Calculated properties

crystal, symmetry, functional, "unit cell volume (hexagonal axes, Z = 3) [Å³]"
Pb7Si, #160, r2SCAN+SOC, 937.4